First-principles data

| Compound | Space group | Functional | Ce(III) 5d level depth below EC (est.) [eV] |
|---|---|---|---|
| LaMg₂PN₄ | I4̄2m, no. 121 | PBEsol, at the ground state's structure | 0.39 |
| YAl(BO₃)₂ | R3̄, no. 148 | r2SCAN+U, at the ground state's structure | 1.05 |
| lanthanum yttrium sulfide (LaYS₃) | Ibca, no. 73 | PBEsol, at the ground state's structure | 0.07 |
| monoclinic Rb₂KYF₆ | - | r2SCAN+U, at the ground state's structure | 0.39 |
| cubic yttrium hydride oxide | F4̄3m, no. 216 | r2SCAN+U, at the ground state's structure | 0.63 |
| SrCa3Lu8O16 | Pmn21 | r2SCAN+U, at the ground state's structure | 0.82 |